Calculated properties

r²SCAN+U+rVV10 gives Li4VI6F in Cm, #8 an atomic volume of 29.2 Å3/atom. HSE06 gives BaSrAl2F10 in Imm2 an atomic volume of 15.5 Å3/atom.